Calculated properties

[rSCAN] vanadium dioxide (#225) (remark: another spin order may be lower): total spin moment = 1.00 μB/formula unit
[r2SCAN+U] beryllium chromite (#62): net moment per formula unit = 0.00 μB
[r²SCAN] NaAgGe (#62): total magnetic moment = 0.00 μB per formula unit
[r2SCAN+rVV10] ThHSe (P4/nmm): magnetic moment per formula unit = 0.00 μB
[r²SCAN] VFe₂Sn₂Pb (#65) (remark: another spin order may be lower): net moment m per formula unit = 6.47 μ_B
[r2SCAN+rVV10] Ni₇Si₃ (#12): net moment per formula unit = 0.00 μB
[r2SCAN+rVV10] GdMg₅Bi₄ (#164) (remark: the magnetic order is undecided): net moment m per formula unit = 0.00 μ_B
[r2SCAN+rVV10] NH₄VHCl₂ (#63): net moment = 0.00 μB/formula unit
[GGA-PBE] La₃RuAl₂O₉ (#123) (remark: another spin order may be lower): total spin moment per formula unit = 0.79 μB
[r²SCAN] TiAu₄ (#62): total magnetic moment per formula unit = 0.00 μB
[r2SCAN+U] Ca2NpMoO6 (P21/c): net moment m per formula unit = 5.0 μ_B
[r²SCAN] LiCuCrF₆ (#102) (remark: another spin order may be lower): net moment m per formula unit = 2.00 μ_B
[r²SCAN] rhombohedral BaBiO3 (R-3): magnetic moment = 0.00 μB/formula unit
[r2SCAN+rVV10] tungsten dichloride dioxide (#42): total spin moment per formula unit = 0.00 μB
[GGA-PBEsol] ThNi5 (P6/mmm): total magnetic moment = 0.98 μB per formula unit
[r2SCAN+rVV10] MgMnF₆ (#148) (remark: the magnetic order is undecided): net moment m per formula unit = 3.00 μ_B
[r²SCAN] RuFeCoGa (#216): total magnetic moment = 4.75 μB per formula unit
[r²SCAN] KCuMnS₃ (#11): net moment = 0.00 μB/formula unit
[r²SCAN] KBe3MnF9 (P-6c2) (remark: another spin order may be lower): net moment = 5.00 μB/formula unit
[r2SCAN+rVV10] MnSn₂Te₃ (#129): magnetic moment per formula unit = 0.00 μB
[LAK] PbCrF4 (C2/m) (remark: another spin order may be lower): magnetic moment = 4.00 μB/formula unit
[r²SCAN] Rb3BiO4 (P2/c): net moment m per formula unit = 0.00 μ_B
[r2SCAN+rVV10] InI2 (P-3m1): total magnetic moment = 0.00 μB per formula unit
[GGA-PBE] NaYTe₂ (#227): net moment m per formula unit = 0.00 μ_B
[r²SCAN] Tl₃CuCd₂F₉ (#12): net moment per formula unit = 1.00 μB
[r²SCAN] Sr₆HfZr₂Ge₂SiO₁₈ (#147): total spin moment = 0.00 μB/formula unit
[r2SCAN+U] Cs2CoSiO4 (Cmc21): total magnetic moment = 0.00 μB per formula unit
[optPBE-vdW] IrFe₈ (#139) (remark: doubtful): total spin moment per formula unit = 0.05 μB
[r²SCAN] LiCaIr₄Ge₄ (#123): net moment = 0.00 μB/formula unit
[PBE0] indium vanadate (#63): magnetic moment = 0.00 μB/formula unit
[optB86b-vdW] ThH₂Br₂ (#186): magnetic moment = 0.00 μB/formula unit
[r2SCAN+U] AgVF₇ (#5): total magnetic moment per formula unit = 0.00 μB